First-principles data

| crystal | space group | system | theory | result |
|---|---|---|---|---|
| Li2In2TeS3 | C2 | - | r²SCAN+rVV10 shifted to the HSE06 gap | long-wavelength refractive index 2.31; ion-clamped dielectric constant 5.33; refractive index at 589 nm 2.46; static electronic birefringence 0.039; Δn at 589 nm 0.047; reciprocal dispersive power 10 |
| TaNi2Se3 | P21/m | - | r²SCAN+rVV10 | E_exf per unit area 22.8 meV Å⁻²; non-dispersion part of the exfoliation energy 4.92 meV Å⁻² |
| NaRuBiSbO6 | R3 | +2.4% biaxial strain parallel to (0001) | CHGNet 0.3.0 (machine-learned potential) | total energy per atom referenced to zero strain 6.956 meV atom⁻¹; direction-averaged in-plane stress σip (positive for tension) 3.458 GPa |
| LuPtAl | Pnma | - | r²SCAN | enthalpy of formation -1.25 eV per atom |